{"compound": "Co1 Zn7", "space_group": "Fm3̄m", "method": "r2SCAN", "zz component of the Co electric-field-gradient tensor in its principal axis system [×10²¹ V/m²]": 0.00}
{"compound": "Ba3 Cu3 O12 Sc4", "space_group": "I4/mcm", "method": "r2SCAN", "effective mass of electrons in the (001) plane [mₑ]": 4.1, "electron effective mass along c [mₑ]": 1.8}
{"compound": "Ba2 Si1", "space_group": "Pnma", "method": "r2SCAN", "average frequency weighted by the Ba partial VDOS [cm⁻¹]": 68, "average frequency weighted by the Si partial VDOS [cm⁻¹]": 170}
{"compound": "Ge/SiGe (28.125% Ge) heterostructure grown on Si(001)", "method": "HSE06 + spin-orbit coupling", "conduction band lineup (second layer measured from the first layer) [eV]": -0.306, "valence band lineup (first layer measured from the second layer) [eV]": 0.766, "calculated Eg(first layer) [eV]": 0.455, "calculated Eg(second layer) [eV]": 0.915}
{"compound": "CsNa5H4F2", "space_group": "Cmmm", "method": "HSE06", "calculated bandgap [eV]": 4.16}
{"compound": "Ge2 O9 Sr3 Ti1", "space_group": "P3̄m1", "method": "r2SCAN", "vib. free energy (50 K) [meV/atom]": 63, "vib. free energy (100 K) [meV/atom]": 61, "vib. free energy (200 K) [meV/atom]": 52, "vib. free energy (298 K) [meV/atom]": 36, "vib. free energy (600 K) [meV/atom]": -52, "vib. free energy (1000 K) [meV/atom]": -225}
{"compound": "amorphous Zr82Al18 oxynitride with 32% N", "method": "r2SCAN with HSE06's shift", "remark": "a learned potential made the glass", "calculated Tauc optical gap [eV]": 3.56, "refractive index at 633 nm": 2.366}
{"compound": "Ca1 O3 Si1", "space_group": "P2₁/c", "method": "r2SCAN", "self-trapped hole level depth [eV]": 2.67, "hole self-trapping energy [eV]": 1.032}
{"compound": "Sr2Sc2O5", "space_group": "P4/mmm", "system": "holes", "method": "HSE06 + spin-orbit coupling", "thermoelectric power at 900 K and a carrier density of 1e+18 cm⁻³ [uV/K]": 707, "thermoelectric power at 900 K and a carrier density of 1e+19 cm⁻³ [uV/K]": 508, "thermoelectric power at 900 K and a carrier density of 1e+20 cm⁻³ [uV/K]": 313, "thermoelectric power at 900 K and a carrier density of 1e+21 cm⁻³ [uV/K]": 143}
{"compound": "F6 Ge1 Pt1", "space_group": "C2/m", "method": "r2SCAN+rVV10", "monolayer thickness t (top to bottom atomic plane) [Å]": 2.71, "bulk layer spacing d [Å]": 4.21, "nearest atom-pair distance across the interlayer gap [Å]": 2.78}
{"compound": "Hf1 O4 Zr1", "space_group": "Pc", "system": "complex formed by W incorporated on the Hf sublattice and Si incorporated on the Hf sublattice (W_Hf–Si_Hf), ordered alloy structure", "method": "HSE06", "trap level Et − Ev (0/−) [eV]": 4.41, "trap depth Ec − Et (0/−) [eV]": 1.18}
{"compound": "Co2 Ti3 Zr4", "space_group": "C2/m", "method": "r2SCAN", "volume-normalized absorption cross section of a small nanosphere in water (400–700 nm) [μm²/μm³]": 13, "volume-normalized absorption cross section of a small nanosphere in water (700–1350 nm) [μm²/μm³]": 4.3}
{"compound": "monoclinic Lu₄Al₂O₉", "method": "HSE06", "calculated bandgap [eV]": 5.77}
{"compound": "Sr2FeO4", "space_group": "I4/mmm", "method": "r2SCAN+U", "zz component of the Sr electric-field-gradient tensor in its principal axis system [×10²¹ V/m²]": -2.23, "η of the EFG at Sr": 0.00, "Sr quadrupolar coupling magnitude [MHz]": 16.4, "maximum strontium nuclear quadrupole resonance (NQR) frequency [MHz]": 2.74, "zz component of the Fe electric-field-gradient tensor in its principal axis system [×10²¹ V/m²]": -1.50, "η of the EFG at Fe": 0.00}
{"compound": "ThOTe", "space_group": "P4/nmm", "method": "LDA", "ΔHf [eV atom⁻¹]": -2.84}
{"compound": "Mn2 P1", "space_group": "P4/nmm", "method": "HSE06", "remark": "not the ground state; doubtful", "lowest zone-center optical phonon frequency (negative if imaginary) [cm⁻¹]": 110.2}